Crystal	Symmetry	Case	Functional	Remark	Result
LaRhPdGa2	I-4m2	-	DFT-r2SCAN	-	number of 4d electrons per palladium atom in filled states 9.2; centre of gravity of the occupied Pd 4d states with respect to the Fermi energy -3.68 eV; number of 4s electrons per gallium atom in filled states 1.1; centre of gravity of the occupied Ga 4s states with respect to the Fermi energy -6.86 eV; number of 4p electrons per gallium atom in filled states 2.1; centre of gravity of the occupied Ga 4p states with respect to the Fermi energy -2.79 eV
C12H11BrN2O	P-1	-	r²SCAN+rVV10	-	effective mass of electrons at an angle of 3° to [101] 3.0 m₀; effective mass of electrons at an angle of 2° to [110] 6.4 m₀; effective mass of electrons at an angle of 22° to [1−10] 25 m₀
Sr2CoN2O8	C2/m	-	DFT-PBEsol	-	net magnetization 0.08 Bohr magnetons per atom
CaTa2Ir2	I4/mmm	-	DFT-r2SCAN	-	Fermi-level DOS including spin-orbit effects 0.54 per eV per atom; E_coh with spin-orbit coupling 6.59 eV atom⁻¹
Ccce AuSn4(001) on P-3m1 La2O3(0001)	-	-	r²SCAN+rVV10	-	shortest nearest-neighbor distance across the interface 2.12 Å; dipole-induced potential shift at the interface 0.80 eV
gallium monoxide	P41212	mobile electrons	r²SCAN + SOC	-	Seebeck coefficient S at T = 600 K and doping concentration 1e+18 cm⁻³ -707 uV/K; Seebeck coefficient S at T = 600 K and doping concentration 1e+19 cm⁻³ -509 uV/K; Seebeck coefficient S at T = 600 K and doping concentration 1e+20 cm⁻³ -315 uV/K; Seebeck coefficient S at T = 600 K and doping concentration 1e+21 cm⁻³ -144 uV/K
LiY3Rh2	P-3m1	-	DFT-r2SCAN	-	L* value 74; CIELAB a* 4; b* (CIELAB color) 10; colour coordinate C* (CIELAB) 11
Ca3Mg7Zn2	R-3m	-	DFT-r2SCAN	-	density of states at the Fermi level 0.59 per eV per atom
Na2CaP2O7	P-1	holes	HSE06 + SOC	The holes are so heavy that they may hop rather than move in bands, which the calculation assumes	Seebeck coefficient S at T = 300 K and doping concentration 1e+18 cm⁻³ 822 uV/K; Seebeck coefficient S at T = 300 K and doping concentration 1e+19 cm⁻³ 624 uV/K; Seebeck coefficient S at T = 300 K and doping concentration 1e+20 cm⁻³ 426 uV/K; Seebeck coefficient S at T = 300 K and doping concentration 1e+21 cm⁻³ 225 uV/K
SrLaCuGaO5	Cc	-	r²SCAN+U	-	principal EFG component V_zz at the Ga site -9.62 ×10²¹ V/m²; EFG asymmetry (Ga) 0.14; abs(C_Q) for Ga 39.8 MHz; highest-frequency Ga NQR line 20.0 MHz
Sr2Pd3PtIn4	P-4m2	-	DFT-r2SCAN	-	V/N 23.5 Å³/atom
Ba2PdZn3Sn4	P-4m2	-	DFT-r2SCAN	-	principal EFG component V_zz at the Ba site -2.76 ×10²¹ V/m²; EFG asymmetry (Ba) 0.25; abs(C_Q) for Ba 15.8 MHz; highest-frequency Ba NQR line 7.97 MHz; principal EFG component V_zz at the Pd site -0.34 ×10²¹ V/m²; EFG asymmetry (Pd) 0.00
SrLaMgTaO6	F-43m	-	DFT-r2SCAN	-	formation energy -3.35 eV atom⁻¹
C8H18BBr2NO2	P-1	-	r²SCAN+rVV10	-	bulk modulus B_0 10 GPa
BaHfSi2O7	C2	-	DFT-HSE06	-	calculated energy gap 6.67 eV
LiDyGe	P-62m	mobile electrons	DFT-HSE06	-	maximum PF/τ at 300 K 3.4 ×10¹⁰ W/(m K² s); maximum PF/τ at 600 K 9.7 ×10¹⁰ W/(m K² s); maximum PF/τ at 900 K 14 ×10¹⁰ W/(m K² s)
Zn3S2Se	R3m	-	DFT (LDA)	-	calculated energy gap 1.31 eV
Ra2MgNpO6	Fm-3m	-	r²SCAN+U	-	E_above_hull 0.0 meV/atom; ρ 8.84 g/cm^3
RbHg5Cl11	C2/m	-	r²SCAN+rVV10	-	average QTAIM charge of Rb 0.88 e; average QTAIM charge of Hg 0.90 e; average QTAIM charge of Cl -0.49 e
In3AlSb4	P-43m	mobile electrons	r²SCAN + SOC	The undoped crystal's own electrons and holes change the coefficient by 10 μV/K or more up to 10¹⁸ per cm³ at 900 K, and the second set's often at heavier doping and lower temperature too. Those values hang on the gap, and on giving electrons and holes the same relaxation time. r2SCAN usually makes a gap too narrow. HSE06 gives these bands a gap of 0.60 eV	Seebeck coefficient S at T = 600 K and doping concentration 1e+18 cm⁻³ -205 uV/K; Seebeck coefficient S at T = 600 K and doping concentration 1e+19 cm⁻³ -132 uV/K; Seebeck coefficient S at T = 600 K and doping concentration 1e+20 cm⁻³ -115 uV/K
Ba2BiMgO6	Fm-3m	-	DFT-r2SCAN	-	magnetic Curie temperature 118 K; mean-field ordering temperature 151 K; Curie–Weiss θ 151 K; magnon bandwidth 651 meV
C-type thulium disilicate	-	-	the Bethe-Salpeter equation (on r²SCAN's bands)	-	BSE binding energy of the lowest singlet exciton 0.679 eV; exciton singlet–triplet splitting 66.8 meV; splitting between the lowest singlet and the first non-dark singlet 0.000 meV
Cd2PtSn	Cmc21	using the Mg2PtSn cell parameters	DFT-r2SCAN	-	average nearest-neighbor distance ⟨d_NN⟩ 2.732 Å; mean radius of the first coordination shell around the cadmium site 3.118 Å
K5V3O10	P41212	-	DFT-r2SCAN	-	V/N 17.2 Å³/atom
Y2ScGa2	P4/mbm	-	DFT-r2SCAN	-	wavelength of the dip in R(λ) 500 nm; reflectivity at the dip wavelength 37 %
InGaAl2N4	I-4	+3% biaxial strain in the (001) plane	DFT-PBEsol	-	strain energy E_s 13.59 meV/atom; average in-plane normal stress (+ tensile, − compressive) 6.089 GPa
Ba2YWO6	P42/m	-	r²SCAN+U	-	phonon cutoff frequency 813 cm⁻¹; arithmetic mean of the phonon frequencies 280 cm⁻¹; equivalent Debye temperature for the first phonon frequency moment 537 K; width of the widest forbidden frequency range between phonon bands 99 cm⁻¹; zero-point energy correction 52.1 meV/atom; specific heat capacity at constant volume c_V (T = 298 K) 0.323 J/g·K
TiRh2Li	P4/mmm	-	MS-PBEl	-	D(E) averaged from about 0.2 eV below to about 0.2 eV above E_F 0.401 states/eV per atom; average band velocity magnitude at E_F 5.916 10⁵ m/s
calcium orthostannate (010) covered by bismuth oxide (010)	-	-	r²SCAN+rVV10	-	interfacial work of separation 0.815 J/m²; shortest nearest-neighbor distance across the interface 2.27 Å; dipole-induced potential shift at the interface 0.452 eV
monolayer HfSe2 on Pb(111)	-	-	r²SCAN+rVV10	-	unrelaxed work of adhesion 0.450 J/m²; sheet-to-surface distance 3.22 Å; WF of the contact 3.86 eV; vacuum level (VL) shift due to the added sheet 1.04 eV
Ca2PtZn7	P-4m2	-	DFT-r2SCAN	-	formation energy -0.37 eV atom⁻¹
Ca3Rh4Sn2	C2/m	-	DFT-r2SCAN	-	Rh–Rh nearest-neighbor distance 2.59 Å; NN Rh–Sn separation 2.62 Å; NN Ca–Rh separation 2.93 Å